Simulation summary

DFT-r2SCAN predicts that B2 PdBe has a magnetic moment of 0.00 μB per formula unit.

DFT-HSE06 gives Ba2In2O5 [Pbam] a total magnetic moment of 0.00 μB/formula unit.

r2SCAN+rVV10 predicts that the strontium tin sulfide SrSn3S4 [Pm, monoclinic] has a net magnetic moment of 0.00 μB per formula unit.

DFT-r2SCAN gives the Sc-Hf-Ag compound Sc31HfAg32 [Im-3m, cubic] a net magnetic moment per f.u. of 0.00 Bohr magnetons.

DFT-r2SCAN predicts that YIrSe3 [Pnma] has a net magnetic moment of 0.00 μB per formula unit.

DFT-r2SCAN predicts that CaSi2CN2 [P21] has a total magnetic moment of 0.00 μB per formula unit.

DFT-r2SCAN predicts that the Zr-Pd-Au compound ZrPdAu [Pnma, orthorhombic] has a net moment of 0.00 μB/formula unit.

DFT-r2SCAN predicts that Li2Cu2O3 [P4/mmm] has a total magnetic moment of 0.00 μB per formula unit.